When Zr₃S₃Se₂Te (space group P3m1, no. 156) is calculated with r2SCAN+D3(BJ), the volume of the conventional unit cell is 224.3 Å³ and the number of atoms in the cell is 9.
When Ni₁₁P₄ (space group P1, no. 1) is calculated with DFT (r2SCAN), the volume of the conventional unit cell is 166.5 Å³, the number of formula units Z is 1 and the volume per atom is 11.10 Å³.
When C15 Co₂Ti (space group Fd-3m, no. 227) is calculated with DFT-PBEsol, the volume of the conventional unit cell (24 atoms) is 280.3 Å³.
We ran DFT-PBEsol on Tc₂ZrSc (space group Fm-3m, no. 225) and found that its volume of the conventional unit cell (16 atoms) is 267.8 Å³.
When AuBa₂O₂Cl (space group R-3m, no. 166) is calculated with SevenNet-0 (machine-learned potential), the volume of the conventional unit cell (hexagonal axes) is 484.1 Å³ and the number of atoms in the cell is 18.
When LaCN₂Br (space group P2₁/m, no. 11) is calculated with DFT-PBEsol, the volume of the conventional unit cell is 164.4 Å³ and the number of formula units Z is 2.
We ran r2SCAN+rVV10 on WGdO₃N (space group P1, no. 1) and found that its volume of the conventional unit cell is 152.6 Å³ and its number of atoms in the cell is 12.
When Cs₃SbAsCl₉ (space group P3m1, no. 156) is calculated with DFT-PBE, the volume of the conventional unit cell is 481.4 Å³ and the number of formula units Z is 1.
We ran r2SCAN+U on PuInBa₂O₆ (space group I4/m, no. 87) and found that its volume of the conventional unit cell is 311.4 Å³ and its number of formula units Z is 2.
We ran DFT-PBE on Zr2BC (space group R-3m) and found that its volume of the conventional unit cell (hexagonal axes, 12 atoms) is 166.0 Å³.
When SrMnO2 (space group Cmc21) is calculated with r2SCAN+U, the volume of the conventional unit cell (Z = 4) is 231.0 Å³.
We ran r2SCAN+rVV10 on VSbO₅ (space group P4₁2₁2, no. 92) and found that its volume of the conventional unit cell (28 atoms) is 430.1 Å³ and its volume per atom is 15.36 Å³.